Calculated properties

DFT-HSE06 predicts that RbZrVF7 in #63 has a magnitude of the largest V magnetic moment within atomic spheres of 2.28 μ_B.
DFT-HSE06 predicts that LiSrMoF6 in #149 has a magnitude of the largest Mo magnetic moment within atomic spheres of 1.75 μ_B.
DFT-HSE06 gives Zn2CoBr6 in #72 a magnitude of the largest Co magnetic moment within atomic spheres of 2.62 μ_B.
DFT-HSE06 gives RbBaCrF6 in Imma a magnitude of the largest Cr magnetic moment within atomic spheres of 2.41 μ_B.
DFT-HSE06 predicts that NaCr(SO4)2 in #147 has a magnitude of the largest Cr magnetic moment within atomic spheres of 2.46 μ_B.
DFT-HSE06 predicts that K2Cu2MnCl6 in #12 has a magnitude of the largest Mn magnetic moment within atomic spheres of 4.48 μ_B.
DFT-HSE06 predicts that Rb2KVF6 in #12 has a magnitude of the largest V magnetic moment within atomic spheres of 1.55 μ_B.
DFT-HSE06 gives Ca2TaVO6 in P21/c a magnitude of the largest V magnetic moment within atomic spheres of 1.51 μ_B.
DFT-HSE06 gives BaLa2CoO5 in #71 a magnitude of the largest Co magnetic moment within atomic spheres of 2.51 μ_B.
DFT-HSE06 gives CrTiSbO6 in #102 a magnitude of the largest Cr magnetic moment within atomic spheres of 2.46 μ_B.
DFT-HSE06 gives NbMn2P12 in #15 a magnitude of the largest Mn magnetic moment within atomic spheres of 0.80 μ_B and a magnitude of the largest Nb magnetic moment within atomic spheres of 0.51 μ_B.
DFT-HSE06 predicts that AgCu2F4 in C2/c has a magnitude of the largest Cu magnetic moment within atomic spheres of 0.70 μ_B.
DFT-HSE06 predicts that Ni2VO3(PO4) in #8 has a magnitude of the largest Ni magnetic moment within atomic spheres of 1.72 μ_B.
DFT-HSE06 gives Na6FeF8 in #71 a magnitude of the largest Fe magnetic moment within atomic spheres of 3.48 μ_B.
DFT-HSE06 predicts that BaCaRu2O8 in #148 has a magnitude of the largest Ru magnetic moment within atomic spheres of 0.83 μ_B and a magnitude of the largest O magnetic moment within atomic spheres of 0.24 μ_B.
DFT-HSE06 predicts that Ni2PaTeO8 in #65 has a magnitude of the largest Ni magnetic moment within atomic spheres of 1.55 μ_B.
DFT-HSE06 predicts that C10H12CuN4O4 in #14 has a magnitude of the largest Cu magnetic moment within atomic spheres of 0.72 μ_B.
DFT-HSE06 gives Ba2MnSbO6 in #139 a magnitude of the largest Mn magnetic moment within atomic spheres of 3.36 μ_B.
DFT-HSE06 gives Li2CeMnCl8 in #10 a magnitude of the largest Mn magnetic moment within atomic spheres of 4.41 μ_B.
DFT-HSE06 gives CeNd2PmN4 in #10 (remark: 4f moments left out) a magnitude of the largest Ce magnetic moment within atomic spheres of 0.70 μ_B.
DFT-HSE06 gives MgFeNpO6 in #163 a magnitude of the largest Fe magnetic moment within atomic spheres of 4.10 μ_B.
DFT-HSE06 gives Ca2CoNb2O8 in C2/c a magnitude of the largest Co magnetic moment within atomic spheres of 2.64 μ_B.
DFT-HSE06 gives Na2Cu(SO4)2·6H2O in P21/c a magnitude of the largest Cu magnetic moment within atomic spheres of 0.80 μ_B.
DFT-HSE06 predicts that Ac2TcO6 in P21/c has a magnitude of the largest Tc magnetic moment within atomic spheres of 0.52 μ_B.
DFT-HSE06 predicts that CrOsO4 in #65 has a magnitude of the largest Cr magnetic moment within atomic spheres of 2.43 μ_B and a magnitude of the largest Os magnetic moment within atomic spheres of 0.49 μ_B.
DFT-HSE06 predicts that VOI2 in #71 has a magnitude of the largest V magnetic moment within atomic spheres of 1.00 μ_B, a magnitude of the largest O magnetic moment within atomic spheres of 0.16 μ_B and a magnitude of the largest I magnetic moment within atomic spheres of 0.10 μ_B.